First-principles data

Si0.78B0.13Al0.09OxNy glass (N/(N+O) = 0.71) | r2SCAN+rVV10 (remark: a learned potential made the glass) | harmonic heat capacity at 500 K: 0.990 kJ/(kg K) | harmonic heat capacity at 600 K: 1.06 kJ/(kg K)
glassy Co6.2Fe18.8Ga75 | DFT (r2SCAN) (remark: a learned potential made the glass) | harmonic heat capacity at 500 K: 0.367 kJ/(kg K) | harmonic heat capacity at 600 K: 0.370 kJ/(kg K)
Si0.63La0.37OxNy glass (N/(N+O) = 0.3) | r2SCAN+rVV10 (remark: a learned potential made the glass) | harmonic heat capacity at 500 K: 0.572 kJ/(kg K) | harmonic heat capacity at 600 K: 0.602 kJ/(kg K)
Hf0.85Al0.15OxNy glass (N/(N+O) = 0.13) | r2SCAN+rVV10 (remark: a learned potential made the glass) | harmonic heat capacity at 100 K: 0.118 kJ/(kg K) | harmonic heat capacity at 150 K: 0.175 kJ/(kg K) | harmonic heat capacity at 200 K: 0.221 kJ/(kg K) | harmonic heat capacity at 250 K: 0.256 kJ/(kg K) | harmonic heat capacity at 300 K: 0.282 kJ/(kg K) | harmonic heat capacity at 400 K: 0.317 kJ/(kg K)